LaBiNi2O6 (space group R3) by r2SCAN => ρ 8.25 g/cm³, energy relative to competing phases 14 meV atom⁻¹, cohesion energy 5.08 eV/atom
hexagonal CdSrSi (space group #187) by PBEsol => bulk modulus B 48 GPa
monoclinic TeSe₂ (space group #5) by r²SCAN+rVV10 => E_f -0.01 eV/atom
orthorhombic ZnAuCa₂Ge₂ (space group #26) by PBE => total magnetic moment per atom 0.00 μ_B/atom